Simulation summary

With r2SCAN+rVV10, we obtain for rubidium monophosphide (P2₁2₁2₁) (temperature: 300) a four-phonon scattering fraction for heat-carrying modes at 300 K from the Boltzmann transport equation with r2SCAN of 9 % and a Λ at κ_cum/κL = 0.5 (r2SCAN phonon BTE, 300 K) of 6.3 nm.
With r²SCAN, we obtain for K3NaGe4 (Cmcm) (temperature: 300) a four-phonon scattering fraction for heat-carrying modes at 300 K from the Boltzmann transport equation with r2SCAN of 16 % and a Λ at κ_cum/κL = 0.5 (r2SCAN phonon BTE, 300 K) of 2.3 nm.